## Y2HfAl9 in P4/mmm
r2SCAN meta-GGA results
absorption of a small sphere in water (400 to 700 nm): 11 μm²/μm³
absorption of a small sphere in water (700 to 1350 nm): 6.2 μm²/μm³

## BaAuZn in C2/m
r2SCAN meta-GGA results
absorption of a small sphere in water (400 to 700 nm): 28 μm²/μm³
absorption of a small sphere in water (700 to 1350 nm): 6.3 μm²/μm³

## LaMnNiGe2 in I-4m2
r2SCAN meta-GGA results
absorption of a small sphere in water (400 to 700 nm): 15 μm²/μm³
absorption of a small sphere in water (700 to 1350 nm): 6.4 μm²/μm³

## CaPd2Bi3 in Pmc21
r²SCAN+rVV10 results
absorption of a small sphere in water (400 to 700 nm): 17 μm²/μm³
absorption of a small sphere in water (700 to 1350 nm): 4.6 μm²/μm³

## Ag3Mg4F12 in Im-3
r2SCAN meta-GGA results
absorption of a small sphere in water (400 to 700 nm): 2.4 μm²/μm³
absorption of a small sphere in water (700 to 1350 nm): 1.2 μm²/μm³

## SrPd8Cu4 in I4/mmm
r2SCAN meta-GGA results
absorption of a small sphere in water (400 to 700 nm): 17 μm²/μm³
absorption of a small sphere in water (700 to 1350 nm): 5.5 μm²/μm³

## Mg2Al17 in R-3m
r2SCAN meta-GGA results
absorption of a small sphere in water (400 to 700 nm): 3.8 μm²/μm³
absorption of a small sphere in water (700 to 1350 nm): 0.99 μm²/μm³

## Ru5Rh in Amm2
r2SCAN meta-GGA results
absorption of a small sphere in water (400 to 700 nm): 5.4 μm²/μm³
absorption of a small sphere in water (700 to 1350 nm): 2.6 μm²/μm³

## Y2Zr3Si4 in P21/c
r2SCAN meta-GGA results
absorption of a small sphere in water (400 to 700 nm): 14 μm²/μm³
absorption of a small sphere in water (700 to 1350 nm): 6.9 μm²/μm³

## Zr3NiP2 in Pnma
r2SCAN meta-GGA results
absorption of a small sphere in water (400 to 700 nm): 14 μm²/μm³
absorption of a small sphere in water (700 to 1350 nm): 5.3 μm²/μm³

## Pt3In2Sn in Cmcm
r2SCAN meta-GGA results
absorption of a small sphere in water (400 to 700 nm): 19 μm²/μm³
absorption of a small sphere in water (700 to 1350 nm): 6.6 μm²/μm³

## Sc4Ir2Zn in R-3m
r2SCAN meta-GGA results
absorption of a small sphere in water (400 to 700 nm): 16 μm²/μm³
absorption of a small sphere in water (700 to 1350 nm): 7.2 μm²/μm³